Computed values

Al8Mo3 in C2/m by r2SCAN with spin–orbit coupling (remark: The undoped crystal's own electrons and holes change the coefficient by 10 μV/K or more up to 10²⁰ per cm³ at 300 K, up to 10²¹ at 600 K and up to 10²¹ at 900 K, and the second set's often at heavier doping and lower temperature too. Those values, of which some even have their sign reversed, hang on the overlap, and on giving electrons and holes the same relaxation time. HSE06 gives these bands a gap of 0.18 eV) -> S (undoped, τ ∝ 1/DOS, 300 K) -85 uV/K, S (undoped, τ ∝ 1/DOS, 600 K) -76 uV/K, S (undoped, τ ∝ 1/DOS, 900 K) -69 uV/K
GeIr2Se5 in P2/m by r2SCAN with spin–orbit coupling (remark: The undoped crystal's own electrons and holes change the coefficient by 10 μV/K or more up to 10¹⁸ per cm³ at 600 K and up to 10¹⁹ at 900 K, and the second set's often at heavier doping and lower temperature too. Those values, of which some even have their sign reversed, hang on the gap, and on giving electrons and holes the same relaxation time. r2SCAN usually makes a gap too narrow. HSE06 gives these bands a gap of 1.30 eV) -> S (undoped, τ ∝ 1/DOS, 600 K) -660 uV/K, S (undoped, τ ∝ 1/DOS, 900 K) -446 uV/K
CdUO4 in Cmmm by r2SCAN with spin–orbit coupling (remark: The holes are so heavy that they may hop rather than move in bands, which the calculation assumes) -> S (undoped, τ ∝ 1/DOS, 900 K) 679 uV/K
CuZrSiP in P4/nmm by HSE06 with spin–orbit coupling -> S (undoped, τ ∝ 1/DOS, 900 K) 10 uV/K
WY3B7 in Cmcm by HSE06 with spin–orbit coupling -> S (undoped, τ ∝ 1/DOS, 300 K) 5 uV/K, S (undoped, τ ∝ 1/DOS, 600 K) 2 uV/K, S (undoped, τ ∝ 1/DOS, 900 K) -6 uV/K
GaBeCuSe3 in Cm by HSE06 with spin–orbit coupling -> S (undoped, τ ∝ 1/DOS, 900 K) -931 uV/K
Mo3KSe3 in P63/m by r2SCAN with spin–orbit coupling (remark: The undoped crystal's own electrons and holes change the coefficient by 10 μV/K or more up to 10²⁰ per cm³ at 300 K, up to 10²⁰ at 600 K and up to 10²⁰ at 900 K, and the second set's often at heavier doping and lower temperature too. Those values, of which some even have their sign reversed, hang on the overlap, and on giving electrons and holes the same relaxation time. r2SCAN can close a real gap. HSE06 gives these bands no gap) -> S (undoped, τ ∝ 1/DOS, 600 K) -3 uV/K, S (undoped, τ ∝ 1/DOS, 900 K) 1 uV/K
hexagonal tungsten silicide in P6222 by HSE06 with spin–orbit coupling -> S (undoped, τ ∝ 1/DOS, 300 K) -136 uV/K, S (undoped, τ ∝ 1/DOS, 600 K) 14 uV/K, S (undoped, τ ∝ 1/DOS, 900 K) 80 uV/K
anti-Ruddlesden-Popper Sr4Sb2O in I4/mmm by r2SCAN with spin–orbit coupling -> S (undoped, τ ∝ 1/DOS, 600 K) -790 uV/K, S (undoped, τ ∝ 1/DOS, 900 K) -556 uV/K
La3SbO3 in C2/m by r2SCAN with spin–orbit coupling (remark: The undoped crystal's own electrons and holes change the coefficient by 10 μV/K or more up to 10¹⁸ per cm³ at 900 K, and the second set's often at heavier doping and lower temperature too. Those values hang on the gap, and on giving electrons and holes the same relaxation time. r2SCAN usually makes a gap too narrow. HSE06 gives these bands a gap of 1.26 eV) -> S (undoped, τ ∝ 1/DOS, 600 K) 718 uV/K, S (undoped, τ ∝ 1/DOS, 900 K) 577 uV/K
AgAl3As2Se2 in P-4m2 by r2SCAN with spin–orbit coupling -> S (undoped, τ ∝ 1/DOS, 900 K) -862 uV/K
YAgSi in P-62m by HSE06 with spin–orbit coupling -> S (undoped, τ ∝ 1/DOS, 300 K) -27 uV/K, S (undoped, τ ∝ 1/DOS, 600 K) -29 uV/K, S (undoped, τ ∝ 1/DOS, 900 K) -22 uV/K
ThCN in C2/m by r2SCAN with spin–orbit coupling -> S (undoped, τ ∝ 1/DOS, 900 K) 474 uV/K
wurtzite cadmium monoxide by HSE06 with spin–orbit coupling -> S (undoped, τ ∝ 1/DOS, 600 K) -904 uV/K, S (undoped, τ ∝ 1/DOS, 900 K) -591 uV/K
PbIn4Sr3 in Cmcm by r2SCAN with spin–orbit coupling (remark: The undoped crystal's own electrons and holes change the coefficient by 10 μV/K or more up to 10²⁰ per cm³ at 300 K, up to 10²¹ at 600 K and up to 10²¹ at 900 K, and the second set's often at heavier doping and lower temperature too. Those values hang on the overlap, and on giving electrons and holes the same relaxation time. r2SCAN can close a real gap. HSE06 gives these bands no gap) -> S (undoped, τ ∝ 1/DOS, 300 K) 31 uV/K, S (undoped, τ ∝ 1/DOS, 600 K) 39 uV/K, S (undoped, τ ∝ 1/DOS, 900 K) 39 uV/K
Al2SrSi2 in P-3m1 by r2SCAN with spin–orbit coupling (remark: The undoped crystal's own electrons and holes change the coefficient by 10 μV/K or more up to 10²⁰ per cm³ at 300 K, up to 10²⁰ at 600 K and up to 10²¹ at 900 K, and the second set's often at heavier doping and lower temperature too. Those values, of which some even have their sign reversed, hang on the overlap, and on giving electrons and holes the same relaxation time. r2SCAN can close a real gap. HSE06 gives these bands no gap) -> S (undoped, τ ∝ 1/DOS, 300 K) -26 uV/K, S (undoped, τ ∝ 1/DOS, 600 K) -44 uV/K, S (undoped, τ ∝ 1/DOS, 900 K) -57 uV/K
MgAgAs-type PbAuY by HSE06 with spin–orbit coupling -> S (undoped, τ ∝ 1/DOS, 300 K) 54 uV/K, S (undoped, τ ∝ 1/DOS, 600 K) 41 uV/K, S (undoped, τ ∝ 1/DOS, 900 K) 31 uV/K
Na2MgPb in P63/mmc by r2SCAN with spin–orbit coupling (remark: The undoped crystal's own electrons and holes change the coefficient by 10 μV/K or more up to 10²⁰ per cm³ at 300 K, up to 10²⁰ at 600 K and up to 10²⁰ at 900 K, and the second set's often at heavier doping and lower temperature too. Those values, of which some even have their sign reversed, hang on the overlap, and on giving electrons and holes the same relaxation time. r2SCAN can close a real gap. HSE06 gives these bands no gap) -> S (undoped, τ ∝ 1/DOS, 900 K) -3 uV/K
Bi2Pd4Zr3Sb2 in I-42m by HSE06 with spin–orbit coupling -> S (undoped, τ ∝ 1/DOS, 300 K) -885 uV/K, S (undoped, τ ∝ 1/DOS, 600 K) -421 uV/K, S (undoped, τ ∝ 1/DOS, 900 K) -259 uV/K
Bi2PrLi3 in P-3m1 by HSE06 -> S (undoped, τ ∝ 1/DOS, 300 K) 69 uV/K, S (undoped, τ ∝ 1/DOS, 600 K) 72 uV/K, S (undoped, τ ∝ 1/DOS, 900 K) 66 uV/K
DyMoB4 in Pbam by HSE06 -> S (undoped, τ ∝ 1/DOS, 300 K) -32 uV/K, S (undoped, τ ∝ 1/DOS, 600 K) 47 uV/K, S (undoped, τ ∝ 1/DOS, 900 K) 66 uV/K
Pt5AlP in P4/mmm by HSE06 with spin–orbit coupling -> S (undoped, τ ∝ 1/DOS, 300 K) 5 uV/K, S (undoped, τ ∝ 1/DOS, 600 K) 6 uV/K, S (undoped, τ ∝ 1/DOS, 900 K) 8 uV/K
B20 cobalt monosilicide in P213 by r2SCAN with spin–orbit coupling (remark: The undoped crystal's own electrons and holes change the coefficient by 10 μV/K or more up to 10²¹ per cm³ at 300 K, up to 10²¹ at 600 K and up to 10²¹ at 900 K, and the second set's often at heavier doping and lower temperature too. Those values, of which some even have their sign reversed, hang on the overlap, and on giving electrons and holes the same relaxation time. HSE06 gives these bands no gap) -> S (undoped, τ ∝ 1/DOS, 300 K) -84 uV/K, S (undoped, τ ∝ 1/DOS, 600 K) -69 uV/K, S (undoped, τ ∝ 1/DOS, 900 K) -66 uV/K
half-Heusler SnCoNb by HSE06 with spin–orbit coupling -> S (undoped, τ ∝ 1/DOS, 900 K) -584 uV/K
ScCuCaSeS2 in Cmcm by HSE06 with spin–orbit coupling -> S (undoped, τ ∝ 1/DOS, 900 K) -242 uV/K
Sn3Bi2Se6 in R-3m by HSE06 with spin–orbit coupling -> S (undoped, τ ∝ 1/DOS, 300 K) -88 uV/K, S (undoped, τ ∝ 1/DOS, 600 K) -48 uV/K, S (undoped, τ ∝ 1/DOS, 900 K) -61 uV/K
Y3NTe3 in P21/c by r2SCAN with spin–orbit coupling -> S (undoped, τ ∝ 1/DOS, 900 K) 684 uV/K
CsMo3S3 in P63/m by r2SCAN with spin–orbit coupling (remark: The undoped crystal's own electrons and holes change the coefficient by 10 μV/K or more up to 10²⁰ per cm³ at 300 K, up to 10²⁰ at 600 K and up to 10²⁰ at 900 K, and the second set's often at heavier doping and lower temperature too. Those values, of which some even have their sign reversed, hang on the gap, and on giving electrons and holes the same relaxation time. r2SCAN usually makes a gap too narrow. HSE06 gives these bands a gap of 0.02 eV) -> S (undoped, τ ∝ 1/DOS, 300 K) -2 uV/K, S (undoped, τ ∝ 1/DOS, 600 K) -4 uV/K, S (undoped, τ ∝ 1/DOS, 900 K) -2 uV/K
Cu2Ba2S3 in C2/m by HSE06 with spin–orbit coupling -> S (undoped, τ ∝ 1/DOS, 900 K) -804 uV/K
ZnMoN2 in P63/mmc by r2SCAN with spin–orbit coupling (remark: The undoped crystal's own electrons and holes change the coefficient by 10 μV/K or more up to 10¹⁹ per cm³ at 600 K and up to 10¹⁹ at 900 K, and the second set's often at heavier doping and lower temperature too. Those values, of which some even have their sign reversed, hang on the gap, and on giving electrons and holes the same relaxation time. r2SCAN usually makes a gap too narrow. HSE06 gives these bands a gap of 0.98 eV) -> S (undoped, τ ∝ 1/DOS, 300 K) 347 uV/K, S (undoped, τ ∝ 1/DOS, 600 K) 200 uV/K, S (undoped, τ ∝ 1/DOS, 900 K) 156 uV/K
potassium nickel(IV) periodate (KNiIO6) in P312 by r2SCAN with spin–orbit coupling (remark: The holes are so heavy that they may hop rather than move in bands, which the calculation assumes) -> S (undoped, τ ∝ 1/DOS, 900 K) -294 uV/K
Sn3SrTe4 in P4/mmm by r2SCAN with spin–orbit coupling (remark: The undoped crystal's own electrons and holes change the coefficient by 10 μV/K or more up to 10¹⁸ per cm³ at 600 K and up to 10¹⁹ at 900 K, and the second set's often at heavier doping and lower temperature too. Those values hang on the gap, and on giving electrons and holes the same relaxation time. r2SCAN usually makes a gap too narrow. HSE06 gives these bands a gap of 0.29 eV) -> S (undoped, τ ∝ 1/DOS, 300 K) 127 uV/K, S (undoped, τ ∝ 1/DOS, 600 K) 63 uV/K, S (undoped, τ ∝ 1/DOS, 900 K) 46 uV/K